Computed values

Q: What does PET-MAD-S 1.6 (machine-learned potential) give for TiNiGe (Pnma)?
A: The unit cell volume is 165.2 Å³ and the number of formula units Z is 4.

Task: estimate the PBE result for alpha-tin (Fd-3m).
Answer: conventional cell volume 294.6 Å³ and number of atoms in the cell 8

Task: estimate the PET-OMat-S (machine-learned potential) result for Mg2Mn2S3Se (R-3m) (remark: not the ground state).
Answer: unit cell volume (hexagonal axes) 442.2 Å³ and number of atoms in the cell 24

Task: estimate the PBEsol result for Cs₂InSb (Amm2).
Answer: unit-cell volume 374.9 Å³ and number of atoms in the cell 8

Task: estimate the MACE-MPA-0 (machine-learned potential) result for MgAs₂O₆ (P4₂/mnm).
Answer: volume of the unit cell (Z = 2) 178.4 Å³ and volume per atom 9.914 Å³

Task: estimate the HSE06 result for Sr2CuInO3S (P4/nmm).
Answer: unit cell volume 261.3 Å³ and number of formula units Z 2

Task: estimate the PBEsol result for Fe3Si (Fm-3m).
Answer: unit cell volume 169.0 Å³ and number of formula units Z 4

Task: estimate the r2SCAN result for ZrIn3 (I4/mmm).
Answer: cell volume 179.0 Å³ and number of formula units Z 2

Task: estimate the LAK result for CaAuAlSi₂ (I-4m2).
Answer: volume of the conventional unit cell (Z = 2) 188.1 Å³

Task: estimate the MACE-MPA-0 (machine-learned potential) result for c-zirconium(IV) nitride.
Answer: unit cell volume 310.7 Å³ and number of formula units Z 4

Task: estimate the r2SCAN+D3(BJ) result for VMo2S5Se (P3m1).
Answer: conventional cell volume 162.6 Å³ and number of atoms in the cell 9

Q: What does PBE give for Li₆AsPO₈ (Pm)?
A: The unit cell volume is 166.1 Å³ and the number of atoms in the cell is 16.

Task: estimate the r2SCAN result for BaZn₆Ga₁₂ (R-3m).
Answer: unit cell volume (hexagonal axes) 1083 Å³, number of atoms in the cell 57 and volume per atom 19.00 Å³

Task: estimate the MACE-MPA-0 (machine-learned potential) result for In₄CuO₇ (C2/m).
Answer: volume of the unit cell (24 atoms) 341.0 Å³

Task: estimate the PBEsol result for ordered In₀.₅Al₀.₅P₀.₅Sb₀.₅ (P3m1).
Answer: volume of the unit cell 108.9 Å³ and number of atoms in the cell 4

Task: estimate the PBEsol result for NaPt₂Se₃ (R-3m).
Answer: unit cell volume (hexagonal axes) 817.1 Å³ and number of atoms in the cell 36

Q: What does PBEsol give for barium hexafluoronickelate(IV) (R-3m)?
A: The unit cell volume (hexagonal axes, 24 atoms) is 321.6 Å³ and the volume per atom is 13.40 Å³.

Q: What does PBEsol give for Mn₃CdTe₄ (P-43m) (remark: not the ground state)?
A: The volume of the unit cell (8 atoms) is 251.0 Å³.

Task: estimate the r2SCAN+rVV10 result for CdSn₃I₆Br₂ (C2/m).
Answer: unit cell volume 919.7 Å³ and number of formula units Z 2

Task: estimate the PET-OMat-S (machine-learned potential) result for HfZrRu₂Co₈ (P-4m2).
Answer: volume of the conventional unit cell 155.0 Å³ and number of formula units Z 1

Task: estimate the r2SCAN+rVV10 result for Rb₂GeTe₂Se (C2/m).
Answer: cell volume V (24 atoms) 923.8 Å³ and volume per atom 38.49 Å³

Q: What does LDA give for Pd₇Hg (Fm-3m)?
A: The unit cell volume (32 atoms) is 471.1 Å³.

Q: What does PET-OMat-S (machine-learned potential) give for Pu₂TaRh₉ (P-3m1)?
A: The unit-cell volume (12 atoms) is 188.6 Å³.

Q: What does rSCAN give for indium monoxide (I4/mmm)?
A: The unit cell volume is 145.9 Å³ and the number of atoms in the cell is 8.

Task: estimate the MACE-MPA-0 (machine-learned potential) result for Sr₂GaNbO₆ (P4/mmm).
Answer: cell volume V (10 atoms) 130.1 Å³ and volume per atom 13.01 Å³

Q: What does HSE06 give for Mg3SeS2 (Pm)?
A: The unit cell volume is 285.3 Å³, the number of atoms in the cell is 12 and the volume per atom is 23.77 Å³.

Q: What does PBEsol give for RhCo₃ (P-6m2)?
A: The volume of the unit cell (4 atoms) is 45.23 Å³ and the volume per atom is 11.31 Å³.

Task: estimate the vdW-DF result for Ba₃SrTa₂O₉ (P-3m1).
Answer: cell volume V 245.3 Å³ and number of formula units Z 1

Q: What does r2SCAN give for Zr₄Mo₂C₃P₃ (C2/c)?
A: The unit-cell volume is 697.0 Å³ and the number of formula units Z is 4.

Q: What does LDA give for NbReS₂Se₂ (P-6m2)?
A: The unit-cell volume is 111.7 Å³ and the number of atoms in the cell is 6.

Q: What does PBEsol give for CdNi₂O₄ (I4₁/a)?
A: The cell volume V (Z = 4) is 302.9 Å³.

Q: What does r2SCAN give for HfZr₇ (Immm)?
A: The cell volume is 369.4 Å³ and the number of formula units Z is 2.